DFT results

r2SCAN+rVV10 gives FeK$_3$S$_3$ (space group #14) a formation energy of -1.2 eV/atom. GGA-PBEsol gives Bi$_2$CaZr (space group #166) (-2.4% uniaxial strain along [1-100]) a lowest optical phonon at the zone centre (negative if imaginary) of 85.56 cm⁻¹. r2SCAN with HSE06 band edges gives YC2 on diamond(111) (remark: this method failed its lab check) an electron barrier of 4.15 eV and a hole barrier of 1.15 eV. r2SCAN+U gives Fe$_3$(PO$_4$)$_2$·4H$_2$O (space group #14) an electron density of states mass of 9.0 m_e, an effective density of conduction states at 300 K of 6.8e+20 per cm³, a distance to the next conduction band of its spin of 0.05 eV, a hole density of states mass of 24 m_e, an effective density of valence states at 300 K of 3e+21 per cm³ and a distance to the next valence band of its spin of 0.13 eV.